Calculated properties

- YIrIn4Ga (P4/mmm, #123): r²SCAN E_form -0.46 eV atom⁻¹